First-principles data

Task: estimate the r2SCAN with HSE06 band edges result for substitutional Al on the B site (AlB) in YMoB$_{4}$ (Pbam) (site 4h at 0.21 0.81 0.5, in the growth that favours it most).
Answer: formation energy with Fermi level at valence band top (charge +2) 3.19 eV, formation energy with Fermi level at valence band top (charge +1) 2.61 eV and formation energy with Fermi level at valence band top (charge 0) 2.28 eV

Task: estimate the r2SCAN with HSE06 band edges result for Li in an interstitial position (Li$_{i}$) in Bi$_{2}$O$_{2}$(SeO$_{4}$) (Ccce) (in equilibrium with the phases into which the crystal would decompose) (remark: further charges may be stable).
Answer: formation energy with Fermi level at valence band top (charge +1) -0.13 eV

Q: What does r2SCAN with HSE06 band edges give for K on Ba's site in Ba6Sc2Al4O15 (P2/c) (site 4g at 0.03 0.25 0.59, in the growth that favours it most) (remark: further charges may be stable)?
A: The formation energy with Fermi level at valence band top (charge -1) is 2.50 eV.

Task: estimate the r2SCAN+rVV10 with HSE06 band edges result for substitutional Mg on the Al site (MgAl) in Al$_{2}$SbAs (I-42d) (in the growth that favours it most).
Answer: formation energy with Fermi level at valence band top (charge 0) 1.27 eV and formation energy with Fermi level at valence band top (charge -1) 1.31 eV

Task: estimate the r2SCAN with HSE06 band edges result for substitutional Li on the Sr site (LiSr) in Sr$_{2}$AlNbO$_{6}$ (strontium aluminum niobate) (Fm-3m) (in the growth that favours it most).
Answer: formation energy with Fermi level at valence band top (charge +1) 2.37 eV, formation energy with Fermi level at valence band top (charge 0) 2.52 eV and formation energy with Fermi level at valence band top (charge -1) 2.96 eV

Task: estimate the r2SCAN with HSE06 band edges result for substitutional Ag on the Cd site (AgCd) in Na$_{6}$CdCl$_{8}$ (Fm-3m) (in the growth that favours it most) (remark: further charges may be stable).
Answer: formation energy with Fermi level at valence band top (charge +2) 0.71 eV, formation energy with Fermi level at valence band top (charge +1) 0.05 eV, formation energy with Fermi level at valence band top (charge 0) 1.03 eV, formation energy with Fermi level at valence band top (charge -1) 3.30 eV and formation energy with Fermi level at valence band top (charge -2) 9.18 eV

Q: What does r2SCAN with HSE06 band edges give for Sb on O's site in Sr3SbBO3 (P63/mmc) (in the growth that favours it most)?
A: The formation energy with Fermi level at valence band top (charge +3) is 1.34 eV, the formation energy with Fermi level at valence band top (charge +2) is 1.54 eV, the formation energy with Fermi level at valence band top (charge +1) is 2.18 eV, the formation energy with Fermi level at valence band top (charge 0) is 3.95 eV and the formation energy with Fermi level at valence band top (charge -1) is 5.86 eV.

Q: What does r2SCAN with HSE06 band edges give for an In antisite on the Bi site (InBi) in Bi$_{3}$In$_{5}$S$_{12}$ (C2/m) (site 4i at 0.45 0 0.29, in the growth that favours it most) (remark: further charges may be stable)?
A: The formation energy with Fermi level at valence band top (charge 0) is 0.60 eV, the formation energy with Fermi level at valence band top (charge -1) is 2.37 eV and the formation energy with Fermi level at valence band top (charge -2) is 4.03 eV.

Task: estimate the r2SCAN with HSE06 band edges result for H in an interstitial position (H$_{i}$) in cubic disodium sulfide (in the growth that favours it most).
Answer: formation energy with Fermi level at valence band top (charge +1) -0.29 eV, formation energy with Fermi level at valence band top (charge 0) 1.74 eV and formation energy with Fermi level at valence band top (charge -1) 4.43 eV

Q: What does r2SCAN with HSE06 band edges give for an O monovacancy (VO) in Li$_{4}$InAsO$_{6}$ (C2) (site 4c at 0.22 0.15 0.28, in the growth that favours it most) (remark: further charges may be stable)?
A: The formation energy with Fermi level at valence band top (charge +2) is -4.09 eV, the formation energy with Fermi level at valence band top (charge +1) is -1.40 eV, the formation energy with Fermi level at valence band top (charge 0) is 1.14 eV, the formation energy with Fermi level at valence band top (charge -1) is 5.49 eV and the formation energy with Fermi level at valence band top (charge -2) is 9.87 eV.

Task: estimate the r2SCAN+rVV10 with HSE06 band edges result for F on S's site in Cu2MgSiTe3S (Cm) (in the growth that favours it most).
Answer: formation energy with Fermi level at valence band top (charge +1) 1.42 eV, formation energy with Fermi level at valence band top (charge 0) 2.69 eV and formation energy with Fermi level at valence band top (charge -1) 2.99 eV

Task: estimate the r2SCAN with HSE06 band edges result for an O interstitial (O$_{i}$) in Zr$_{3}$SiO$_{8}$ (I-42m) (in the growth that favours it most).
Answer: formation energy with Fermi level at valence band top (charge +2) 1.72 eV, formation energy with Fermi level at valence band top (charge +1) 2.17 eV, formation energy with Fermi level at valence band top (charge 0) 3.37 eV, formation energy with Fermi level at valence band top (charge -1) 6.45 eV and formation energy with Fermi level at valence band top (charge -2) 8.18 eV